DFT results

Q: What does r2SCAN with HSE06 band edges give for the Ni$_3$Ge–c-BN(110) interface (remark: this method failed its lab check)?
A: The E$_c$ − E$_F$ at the interface is 3.08 eV and the E$_F$ − E$_v$ at the interface is 2.70 eV.

Task: estimate the r2SCAN+rVV10 with HSE06 band edges result for the cubic TmMg(110)/tetragonal AgInSe$_2$(101) interface (remark: this method failed a lab check: a barrier's change between two metals on one substrate; 4f levels left out).
Answer: E$_c$ − E$_F$ at the interface 0.38 eV and E$_F$ − E$_v$ at the interface 0.50 eV